Simulation summary

monoclinic Hf3 N5 Ta1 in Cm, #8 by r2SCAN => density 11.97 g cm⁻³, formation energy with respect to competing phases 67 meV atom⁻¹, E_coh per atom 7.36 eV atom⁻¹, DOS at the Fermi level 0.21 per eV per atom
B2 cobalt aluminide in Pm-3m, #221, -0.8% isotropic strain within the (001) plane by PBEsol => density 6.397 g cm⁻³, mean nearest-neighbour (NN) spacing 2.438 Å, smallest first-neighbour distance of aluminum 2.438 Å, longest center-to-vertex distance in the Al coordination polyhedron 2.438 Å, lattice strain perpendicular to the (001) planes 0.762 %; vs measured: unstrained CoAl (cubic, Pm-3m): density 6.04 g/cm³ (theoretical density)
B19 AuCd in Pmma by r2SCAN => density 13.65 g cm⁻³, formation energy with respect to competing phases -4 meV atom⁻¹, E_coh per atom 2.46 eV atom⁻¹, DOS at the Fermi level 0.25 per eV per atom; vs measured: AuCd (trigonal, P31m): density 14.02 g/cm³ (298 K, X-ray density, X-ray diffraction)
tetragonal F5 Li1 Ni2 in I41/amd, #141 by r2SCAN+U => density 3.63 g cm⁻³, formation energy with respect to competing phases 95 meV atom⁻¹
orthorhombic Mn1 S4 Y2 in Cmc21, #36 by r2SCAN+rVV10 => density 4.02 g cm⁻³, formation energy with respect to competing phases 25 meV atom⁻¹, E_coh per atom 5.52 eV atom⁻¹; vs measured: density 3.94 g/cm³ (MnY2S4 type)
CsCuH4 in I4/mcm by r2SCAN => density 3.09 g cm⁻³, E_coh per atom 2.29 eV atom⁻¹
TmIn in Pm-3m by r2SCAN => density 9.35 g cm⁻³, formation energy with respect to competing phases 13 meV atom⁻¹, DOS at the Fermi level 0.49 per eV per atom
trigonal Al1 Si2 Y1 in P-3m1, #164 by PBEsol => density 3.73 g cm⁻³, DOS at the Fermi level 0.28 per eV per atom